Crystal	Symmetry	Method	Remark	Result
YbHgSn	P63mc	r2SCAN+SOC	The undoped crystal's own electrons and holes change the coefficient by 10 μV/K or more up to 10²¹ per cm³ at 300 K, up to 10²¹ at 600 K and up to 10²¹ at 900 K, and the second set's often at heavier doping and lower temperature too. Those values, of which some even have their sign reversed, hang on the overlap, and on giving electrons and holes the same relaxation time. r2SCAN can close a real gap	intrinsic Seebeck coefficient at 300 K -53 μV/K; intrinsic Seebeck coefficient at 600 K -70 μV/K; intrinsic Seebeck coefficient at 900 K -75 μV/K
Zn₃HgS₄	Pmn2₁, #31	r2SCAN+SOC	-	a-axis Seebeck coefficient αa (undoped, T = 900 K) -651 μV/K; thermoelectric power of the undoped crystal parallel to the b axis at 900 K -646 μV/K; undoped thermopower at 900 K with ∇T along c -758 μV/K
GaCd₂AgSe₄	I4̄2m, #121	r2SCAN+SOC	The undoped crystal's own electrons and holes change the coefficient by 10 μV/K or more up to 10¹⁸ per cm³ at 900 K, and the second set's often at heavier doping and lower temperature too. Those values hang on the gap, and on giving electrons and holes the same relaxation time. r2SCAN usually makes a gap too narrow. HSE06 gives these bands a gap of 1.39 eV	intrinsic Seebeck coefficient at 600 K -572 μV/K; intrinsic Seebeck coefficient at 900 K -396 μV/K
PtRb₂Te₂	Immm, #71	r2SCAN+SOC	The undoped crystal's own electrons and holes change the coefficient by 10 μV/K or more up to 10¹⁹ per cm³ at 900 K, and the second set's often at heavier doping and lower temperature too. Those values hang on the gap, and on giving electrons and holes the same relaxation time. r2SCAN usually makes a gap too narrow. HSE06 gives these bands a gap of 1.57 eV	intrinsic Seebeck coefficient at 600 K -543 μV/K; intrinsic Seebeck coefficient at 900 K -388 μV/K
ThReB4	Cmmm	HSE06+SOC	-	intrinsic Seebeck coefficient at 300 K -4 μV/K; intrinsic Seebeck coefficient at 600 K -8 μV/K; intrinsic Seebeck coefficient at 900 K -11 μV/K
Bi₂Ba₃O₆	I4/mmm, #139	r2SCAN+SOC	The undoped crystal's own electrons and holes change the coefficient by 10 μV/K or more up to 10¹⁸ per cm³ at 600 K and up to 10¹⁹ at 900 K, and the second set's often at heavier doping and lower temperature too. Those values hang on the gap, and on giving electrons and holes the same relaxation time. r2SCAN usually makes a gap too narrow. HSE06 gives these bands a gap of 1.00 eV	intrinsic Seebeck coefficient at 600 K 231 μV/K; intrinsic Seebeck coefficient at 900 K 167 μV/K
NbO₂	P2₁/c, #14	r2SCAN+SOC	The undoped crystal's own electrons and holes change the coefficient by 10 μV/K or more up to 10¹⁸ per cm³ at 300 K, up to 10²⁰ at 600 K and up to 10²¹ at 900 K, and the second set's often at heavier doping and lower temperature too. Those values, of which some even have their sign reversed, hang on the gap, and on giving electrons and holes the same relaxation time. r2SCAN usually makes a gap too narrow. HSE06 gives these bands a gap of 0.99 eV	intrinsic Seebeck coefficient at 300 K -321 μV/K; intrinsic Seebeck coefficient at 600 K -210 μV/K; intrinsic Seebeck coefficient at 900 K -149 μV/K
BiTeS	C2/m, #12	r2SCAN+SOC	The undoped crystal's own electrons and holes change the coefficient by 10 μV/K or more up to 10²⁰ per cm³ at 300 K, up to 10²⁰ at 600 K and up to 10²¹ at 900 K, and the second set's often at heavier doping and lower temperature too. Those values, of which some even have their sign reversed, hang on the overlap, and on giving electrons and holes the same relaxation time. r2SCAN can close a real gap. HSE06 gives these bands no gap	Seebeck coeff. (intrinsic, 3rd most conductive direction, 300 K) 1 μV/K; Seebeck coeff. (intrinsic, 3rd most conductive direction, 600 K) 19 μV/K; Seebeck coeff. (intrinsic, 3rd most conductive direction, 900 K) 44 μV/K